Calculated properties

SiC in R3m | DFT-r2SCAN | volume of the conventional unit cell (hexagonal axes, 36 atoms) 379.1 Å³ | volume per atom 10.53 Å³